Calculated properties

Within r2SCAN+rVV10, CsSc2Cl7 [P2_1/m, monoclinic] is found to have a unit-cell volume (20 atoms) of 552.6 Å³.

Ga3BNAs3 [Amm2, orthorhombic] was studied in HSE06, where its unit-cell volume equals 276.8 Å³ and its number of formula units Z equals 2.

Within PBE, Al3PAs2 [Imm2] is found to have a unit-cell volume of 271.8 Å³ and a number of atoms in the cell of 12.

Within rev-vdW-DF2, GeSi4C5 [R3m, rhombohedral] is found to have a unit-cell volume (hexagonal axes, 30 atoms) of 353.4 Å³.

Within PBEsol, Ba3OTe2 [P-3m1] is found to have a unit-cell volume of 199.6 Å³, a number of atoms in the cell of 6 and a volume per atom of 33.26 Å³.

TiIrGe [P6_3/mmc, hexagonal] was studied in PET-OMAD-S (machine-learned potential), where its unit-cell volume equals 87.30 Å³ and its number of formula units Z equals 2.

Within PBEsol, MgSnN2 [R3m] is found to have a unit-cell volume (hexagonal axes) of 169.5 Å³ and a number of formula units Z of 3.

TaWC2 [P-3m1, trigonal] was studied in PBEsol, where its unit-cell volume (Z = 1) equals 43.60 Å³.

Within LDA, Ba2OCl2 [Cmmm] is found to have a unit-cell volume (Z = 2) of 258.0 Å³.

Within PBEsol, NbAgCoNi3 [R3m] is found to have a unit-cell volume (hexagonal axes, Z = 3) of 219.9 Å³.

Os2MgZn4Ga [R-3m] was studied in PET-OMAD-S (machine-learned potential), where its unit-cell volume (hexagonal axes) equals 336.7 Å³, its number of atoms in the cell equals 24 and its volume per atom equals 14.03 Å³.

CsK3AuCl3 [Pm-3m, cubic] was studied in BEEF-vdW, where its unit-cell volume (8 atoms) equals 313.1 Å³.

cubic RbMnF3 was studied in CHGNet 0.3.0 (machine-learned potential), where its unit-cell volume equals 79.51 Å³, its number of atoms in the cell equals 5 and its volume per atom equals 15.90 Å³.

Zr2V4TaMoGe4 [I4mm] was studied in PET-OMAD-S (machine-learned potential), where its unit-cell volume (24 atoms) equals 370.2 Å³.

Mn3As2 [F-43m, cubic] was studied in r2SCAN, where its unit-cell volume (80 atoms) equals 1657 Å³ and its volume per atom equals 20.71 Å³.

Within PET-MAD-S 1.6 (machine-learned potential), LaLi5F8 [I-4m2] is found to have a unit-cell volume of 306.8 Å³, a number of atoms in the cell of 28 and a volume per atom of 10.96 Å³.